Computed values

TaSiAs (P4/nmm); PET-OMAD-S (machine-learned potential); elastic constant C44 99.27 GPa; Poisson's ratio (Hill average) 0.256; longitudinal speed of sound in a polycrystal 5.393 km/s; transverse speed of sound in a polycrystal 3.090 km/s; elastic Debye temperature 406.9 K